We ran r2SCAN+rVV10 on TlBi in P63/mmc and found that its volume of the unit cell (12 atoms) is 373.7 Å³.